Compound, Symmetry, System, Theory, Remark, Result, lab value
AlB2-type ZrB2, P6/mmm, -, r2SCAN+rVV10, -, polycrystalline shear modulus G 241 GPa; effective isotropic Young modulus Y 544 GPa; isotropic transverse contraction ratio 0.131; elastic stiffness c11 583 GPa; elastic stiffness c12 55.2 GPa; elastic stiffness c13 124 GPa, "shear modulus 225 GPa (298 K, common value for TiB2, ZrB2 and HfB2), Young's modulus 500 GPa (ceramic, 298 K, hot-pressed, transverse direction, some anisotropy, pulse-echo), Poisson's ratio 0.144 (298 K), C11 568 GPa (hexagonal), C12 57 GPa (hexagonal), C13 121 GPa (hexagonal)"
orthorhombic ScTaPt2Sn2, Pmn2_1, -, r2SCAN, -, elastic constant C11 246 GPa; elastic constant C12 88.7 GPa; elastic constant C13 110 GPa; elastic constant C22 239 GPa; elastic constant C23 109 GPa; elastic constant C33 223 GPa, -
ErMo6Se8, R-3, -, r2SCAN, -, imaginary part of the interband dielectric function at 3 eV 13; imaginary part of the interband dielectric function at 5 eV 13, -
orthorhombic Fe3Ni2Pd2, Cmmm, -, r2SCAN, -, ħω_p 5.75 eV; Fermi velocity vF (rms) 5.11 ×10⁵ m/s; ρ·λ 9.61 ×10⁻¹⁶ Ω m²; lowest free-carrier plasma energy 4.85 eV; highest plasma frequency ωp in any direction 6.39 eV; ρ0λ along the best axis 7.13 ×10⁻¹⁶ Ω m², -
interface between Pt(111) and SrO(001), -, -, r2SCAN+rVV10, this method failed a lab check: a work of adhesion's change between two substrates, work of interfacial separation per unit area 1.18 J m-2; W_adh (upper limit 2 × metal surface energy) 1.18 J m-2; wetting angle θ 116 degrees, -
triclinic Rb2AgAsS4, P-1, -, r2SCAN+rVV10, -, cell volume per atom 27.4 Å^3/atom, -
orthorhombic Ca2Ge, Pnma, "Ga_Ge center, optimal growth conditions for forming the defect", r2SCAN with HSE06 band edges, -, defect formation energy at mid-gap 0.22 eV, -
tetragonal ZrPd4Zn2Ga, P4/mmm, -, r2SCAN, -, cell volume per atom 15.2 Å^3/atom, -
hexagonal AlN(11-20) with a monoclinic MoO2(10-1) overlayer, -, -, r2SCAN+rVV10, this method failed a lab check: work of separation, interface separation energy 2.05 J m-2, -
monoclinic Mg2ZnS3, Cc, -, HSE06, -, softest optical mode frequency at q = 0 (negative if unstable) 78.75 cm^-1, -
tetragonal KIn4Br5, I4/m, -, r2SCAN+rVV10, -, electron DOS mass mde 0.97 m0; effective conduction band density of states (300 K) 2.4e+19 per cm³; energy difference between the first and second conduction bands 0.55 eV; hole effective mass 0.55 m0; hole density-of-states effective mass 1.6 m0; Nv at 300 K 4.9e+19 per cm³, -
tetragonal NaBiGeCl6, P4_2nm, -, r2SCAN+rVV10, -, E_above_hull 39 meV atom⁻¹; E_coh per atom 3.04 eV per atom; density 3.48 g/cm³; formation energy E_f calculated with spin–orbit coupling (SOC) -1.257 eV per atom, -
MnCo5Ge3, P63/mcm, (10-10) surface, r2SCAN, "on the second side of (10−10), next to Co", r2SCAN E_act for surface dissociation of CH4 (gas-phase initial state) 0.93 eV; r2SCAN final-state (FS) energy of CH4 split into neighbouring adsorbates 0.60 eV; ETS for CH4 dissociation in r2SCAN 0.93 eV, -
GeAs2Te4, R-3m, holes, HSE06 + spin-orbit coupling, -, Seebeck coefficient at 900 K and a carrier concentration of 1e+20 cm⁻³ 239 uV/K; Seebeck coefficient at 900 K and a carrier concentration of 1e+21 cm⁻³ 102 uV/K, -
BaYZn4, P6/mmm, -, r2SCAN, -, average Bader volume of Ba 31.3 Å3; average Bader volume of Y 16.1 Å3; average Bader volume of Zn 24.0 Å3, -
tetragonal CuPN2, I-42d, C_N center, HSE06, -, E(0/-1) - E_VBM 1.19 eV; E_CBM - E(0/-1) 2.10 eV, -